Calculated properties

1. Ag2Al (P2_1/m, #11): N12 unit cell volume 99.53 Å³, number of atoms in the cell 6
2. SrCaO2 (R-3m, #166): r2SCAN+rVV10 unit cell volume (hexagonal axes) 183.4 Å³, number of formula units Z 3
3. Ca3EuO4 (P4/mmm): r2SCAN meta-GGA unit cell volume (Z = 1) 115.6 Å³
4. Ta3SeS3 (Cm, #8): MACE-MPA-0 (machine-learned potential) unit cell volume 253.7 Å³, number of formula units Z 2